Calculated properties

1. La₂Au₃Ga₄Al [P4̄m2]: r2SCAN absorption of a small sphere in water (400 to 700 nm) 16 μm²/μm³, absorption of a small sphere in water (700 to 1350 nm) 6.6 μm²/μm³
2. TaV₂N [C2/m]: PET-OMat-S (machine-learned potential) shear modulus (Hill average) 104.2 GPa, Young's modulus (Hill average) 271.2 GPa, Poisson's ratio (Hill average) 0.301, longitudinal speed of sound in a polycrystal 6.098 km/s, transverse speed of sound in a polycrystal 3.253 km/s, elastic Debye temperature 466.0 K
3. La₅YMg₂ [I4/mmm]: r2SCAN interband ε2 (0.5 eV) 91, interband ε2 (0.75 eV) 60, interband ε2 (1 eV) 37, interband ε2 (1.25 eV) 32, interband ε2 (1.5 eV) 33, interband ε2 (2 eV) 20
4. ScSnCl₅ [Immm]: PET-MAD-S 1.6 (machine-learned potential) (remark: without LO-TO splitting) top optical phonon 301 cm-1